compound  symmetry  functional  result
Ba$_3$SrMo$_2$O$_9$  P-3m1, no. 164  r2SCAN+U  calculated band-gap energy 0.82 eV
Ca3Au8Sn3  C2/m  r2SCAN  plasma energy ħω_p 4.13 eV; root mean square (RMS) electron velocity on the Fermi surface 6.05 ×10⁵ m/s; product of electrical resistivity ρ and carrier mean free path λ 18.7 ×10⁻¹⁶ Ω m²; plasma frequency along the direction where it is lowest 3.37 eV; largest intraband plasma frequency 4.84 eV; resistivity–mean free path product along the best axis 14.0 ×10⁻¹⁶ Ω m²
LiAgAl$_2$S$_4$  I-4, no. 82  r2SCAN+D3(BJ)  CBM effective mass 0.35 m_0
huntite-type lanthanum ferroborate  -  r2SCAN+U  magnetic moment per atom 0.00 μB/atom